Simulation summary

formula	symmetry	functional	absorption cross section per unit volume of a small sphere in water from 400 to 700 nm [μm²/μm³]	absorption cross section per unit volume of a small sphere in water from 700 to 1350 nm [μm²/μm³]
YScPtGa	Amm2	DFT-r2SCAN	22	5.4
Y2PtAu	Amm2	DFT-r2SCAN	24	6.1
Li2ZnSn	Fm-3m	DFT-r2SCAN	8.4	5.1
Ca2Pd4Sn3As	P-4m2	DFT-r2SCAN	35	3.8
Y2Pd8As	P4/mmm	DFT-r2SCAN	13	3.9
TaNbNi	Fddd	DFT-r2SCAN	13	3.8
Y2Ni4CuP3	P-4m2	DFT-r2SCAN	19	6.9
Ca2Pd17	R-3m	DFT-r2SCAN	18	4.2
LaNi2	P6/mmm	DFT-r2SCAN	13	4.0
CaInSn	P21/c	DFT-r2SCAN	10	2.6
Sc2IrPt	Fm-3m	DFT-r2SCAN	27	4.7
Bi3Se2S2	C2/m	r2SCAN+rVV10	8.0	6.4
Zr4SnC2Te	P-6m2	DFT-r2SCAN	17	6.2
Rh6CuZn5	Immm	DFT-r2SCAN	20	5.8
Pd8Bi	I4/mmm	DFT-r2SCAN	17	3.6
Sr3Au2Zn2P4	P-3m1	DFT-r2SCAN	8.0	2.0
Bi2Te	I41/amd	r2SCAN+rVV10	17	4.8
tantalum digermanide	I4/mmm	DFT-r2SCAN	9.2	4.5
GdCu2Ge2	I4/mmm	DFT-r2SCAN	16	6.1
Sc4IrAg3	P4/mmm	DFT-r2SCAN	25	9.5
Hf3Pt12Au	P4/mmm	DFT-r2SCAN	10	3.6
TaW2MoB4	Pmm2	DFT-r2SCAN	16	4.0
Ta6W	R-3	DFT-r2SCAN	16	5.2
Y2NiIrIn4	Amm2	DFT-r2SCAN	16	5.9